Computed values

With r2SCAN + spin-orbit coupling, we obtain for AlCdAsSe [R3m, #160] an intrinsic conductivity normalised by the relaxation time τ at 900 K of 0.00025 ×10¹⁸ per Ω m s.
With r2SCAN + spin-orbit coupling, we obtain for tetragonal AuCsI3 perovskite [I4/mmm, #139] (remark: The undoped crystal's own electrons and holes change the coefficient by 10 μV/K or more up to 10¹⁹ per cm³ at 600 K and up to 10¹⁹ at 900 K, and the second set's often at heavier doping and lower temperature too. Those values, of which some even have their sign reversed, hang on the gap, and on giving electrons and holes the same relaxation time. r2SCAN usually makes a gap too narrow. HSE06 gives these bands a gap of 0.73 eV) an intrinsic conductivity normalised by the relaxation time τ at 300 K of 0.00061 ×10¹⁸ per Ω m s, an intrinsic conductivity normalised by the relaxation time τ at 600 K of 0.17 ×10¹⁸ per Ω m s and an intrinsic conductivity normalised by the relaxation time τ at 900 K of 1.3 ×10¹⁸ per Ω m s.
With r2SCAN + spin-orbit coupling, we obtain for Ag6Te2Se [C2/m, #12] (remark: The undoped crystal's own electrons and holes change the coefficient by 10 μV/K or more up to 10¹⁹ per cm³ at 300 K, up to 10²⁰ at 600 K and up to 10²⁰ at 900 K, and the second set's often at heavier doping and lower temperature too. Those values, of which some even have their sign reversed, hang on the gap, and on giving electrons and holes the same relaxation time. r2SCAN usually makes a gap too narrow. HSE06 gives these bands a gap of 0.07 eV) an intrinsic conductivity per unit relaxation time (σ/τ) along the best-conducting principal axis at T = 300 K of 0.58 ×10¹⁸ per Ω m s, an intrinsic conductivity per unit relaxation time (σ/τ) along the best-conducting principal axis at T = 600 K of 2.4 ×10¹⁸ per Ω m s, an intrinsic conductivity per unit relaxation time (σ/τ) along the best-conducting principal axis at T = 900 K of 4.9 ×10¹⁸ per Ω m s, a second-largest principal value of intrinsic σ/τ at 300 K of 0.37 ×10¹⁸ per Ω m s, a second-largest principal value of intrinsic σ/τ at 600 K of 1.9 ×10¹⁸ per Ω m s and a second-largest principal value of intrinsic σ/τ at 900 K of 4.1 ×10¹⁸ per Ω m s.
Calculations on CuBaSi2P3 [P21/m, #11] with r2SCAN + spin-orbit coupling (remark: The undoped crystal's own electrons and holes change the coefficient by 10 μV/K or more up to 10¹⁸ per cm³ at 900 K, and the second set's often at heavier doping and lower temperature too. Those values hang on the gap, and on giving electrons and holes the same relaxation time. r2SCAN usually makes a gap too narrow. HSE06 gives these bands a gap of 1.13 eV) yield an intrinsic conductivity per unit relaxation time (σ/τ) along the best-conducting principal axis at T = 600 K of 0.0037 ×10¹⁸ per Ω m s, an intrinsic conductivity per unit relaxation time (σ/τ) along the best-conducting principal axis at T = 900 K of 0.078 ×10¹⁸ per Ω m s, a second-largest principal value of intrinsic σ/τ at 600 K of 0.0030 ×10¹⁸ per Ω m s, a second-largest principal value of intrinsic σ/τ at 900 K of 0.064 ×10¹⁸ per Ω m s, a smallest eigenvalue of the σ/τ tensor at zero doping and 600 K of 0.00083 ×10¹⁸ per Ω m s and a smallest eigenvalue of the σ/τ tensor at zero doping and 900 K of 0.020 ×10¹⁸ per Ω m s.
Calculations on In4GeS3 [I4/mmm, #139] with HSE06 + spin-orbit coupling yield an intrinsic conductivity normalised by the relaxation time τ at 300 K of 550 ×10¹⁸ per Ω m s, an intrinsic conductivity normalised by the relaxation time τ at 600 K of 540 ×10¹⁸ per Ω m s and an intrinsic conductivity normalised by the relaxation time τ at 900 K of 540 ×10¹⁸ per Ω m s.
With r2SCAN + spin-orbit coupling, we obtain for Ga2SnSe4 [Cccm] an intrinsic conductivity normalised by the relaxation time τ at 900 K of 0.00048 ×10¹⁸ per Ω m s.
Calculations on PtSi3P2 [P1] with HSE06 + spin-orbit coupling yield an intrinsic conductivity normalised by the relaxation time τ at 600 K of 0.00027 ×10¹⁸ per Ω m s and an intrinsic conductivity normalised by the relaxation time τ at 900 K of 0.014 ×10¹⁸ per Ω m s.
Calculations on Ga5AgSe4S4 [P-42m, #111] with r2SCAN + spin-orbit coupling (remark: The undoped crystal's own electrons and holes change the coefficient by 10 μV/K or more up to 10¹⁸ per cm³ at 900 K, and the second set's often at heavier doping and lower temperature too. Those values hang on the gap, and on giving electrons and holes the same relaxation time. r2SCAN usually makes a gap too narrow. HSE06 gives these bands a gap of 1.49 eV) yield an intrinsic conductivity normalised by the relaxation time τ at 600 K of 0.00084 ×10¹⁸ per Ω m s and an intrinsic conductivity normalised by the relaxation time τ at 900 K of 0.029 ×10¹⁸ per Ω m s.
With r2SCAN + spin-orbit coupling, we obtain for Hf3Pd4As4 [Pm] (remark: The undoped crystal's own electrons and holes change the coefficient by 10 μV/K or more up to 10²⁰ per cm³ at 300 K, up to 10²⁰ at 600 K and up to 10²¹ at 900 K, and the second set's often at heavier doping and lower temperature too. Those values, of which some even have their sign reversed, hang on the overlap, and on giving electrons and holes the same relaxation time. r2SCAN can close a real gap. HSE06 gives these bands no gap) a smallest eigenvalue of the σ/τ tensor at zero doping and 300 K of 8.0 ×10¹⁸ per Ω m s, a smallest eigenvalue of the σ/τ tensor at zero doping and 600 K of 9.7 ×10¹⁸ per Ω m s and a smallest eigenvalue of the σ/τ tensor at zero doping and 900 K of 11 ×10¹⁸ per Ω m s.
Calculations on β′-As2Te3 with DFT-HSE06 yield a smallest eigenvalue of the σ/τ tensor at zero doping and 300 K of 1.6e-05 ×10¹⁸ per Ω m s, a smallest eigenvalue of the σ/τ tensor at zero doping and 600 K of 0.020 ×10¹⁸ per Ω m s and a smallest eigenvalue of the σ/τ tensor at zero doping and 900 K of 0.28 ×10¹⁸ per Ω m s.
With r2SCAN + spin-orbit coupling, we obtain for AgAsTeO6 [P-31c] (remark: The undoped crystal's own electrons and holes change the coefficient by 10 μV/K or more up to 10¹⁸ per cm³ at 600 K and up to 10¹⁹ at 900 K, and the second set's often at heavier doping and lower temperature too. Those values, of which some even have their sign reversed, hang on the gap, and on giving electrons and holes the same relaxation time. r2SCAN usually makes a gap too narrow. HSE06 gives these bands a gap of 2.06 eV) an intrinsic conductivity normalised by the relaxation time τ at 600 K of 0.0053 ×10¹⁸ per Ω m s and an intrinsic conductivity normalised by the relaxation time τ at 900 K of 0.13 ×10¹⁸ per Ω m s.
With r2SCAN + spin-orbit coupling, we obtain for Sn2P2S6 [R-3, #148] an intrinsic σ/τ along the a axis at 900 K of 0.0011 ×10¹⁸ per Ω m s and an intrinsic electrical conductivity in the c direction divided by the relaxation time at 900 K of 0.00024 ×10¹⁸ per Ω m s.